{"compound": "orthorhombic IrGa2Sn", "space_group": "Cmcm", "method": "r²SCAN", "resistivity times mean free path along worst axis [×10⁻¹⁶ Ω m²]": 23.0}
{"compound": "triclinic MnTaO4", "space_group": "P-1", "system": "T/K = 600", "method": "r2SCAN+U", "lattice thermal conductivity within one 100 nm grain (a) [W/(m K)]": 3.2, "lattice thermal conductivity within one 100 nm grain (b) [W/(m K)]": 4.0, "lattice thermal conductivity within one 100 nm grain (c) [W/(m K)]": 2.6}
{"compound": "monoclinic BaTaF7", "space_group": "P2_1/m", "method": "r²SCAN", "calculated least direct gap with spin-orbit coupling [eV]": 6.41}
{"compound": "trigonal Y3RhAg2", "space_group": "P-3m1", "method": "r²SCAN", "absorption of a small sphere in water (400 to 700 nm) [μm²/μm³]": 27, "absorption of a small sphere in water (700 to 1350 nm) [μm²/μm³]": 8.0}
{"compound": "Zr4B2TeSe", "space_group": "P-6m2", "method": "MACE-MPA-0 (machine-learned potential)", "lowest optical phonon at the zone centre (negative if imaginary) [cm⁻¹]": 90.04}
{"compound": "tetragonal MnPt5", "space_group": "P4/mmm", "method": "r²SCAN", "nearest neighbours (Mn–Pt) [Å]": 2.69, "nearest neighbours (Pt–Pt) [Å]": 2.77}
{"compound": "cubic Zr6Os7Al16", "space_group": "Fm-3m", "method": "r²SCAN", "elastic constant (C11) [GPa]": 229, "elastic constant (C12) [GPa]": 140, "elastic constant (C44) [GPa]": 113}
{"compound": "monoclinic Ge5C", "space_group": "P2_1", "method": "PET-OMat-S (machine-learned potential)", "volume [Å³ per atom]": 18.1}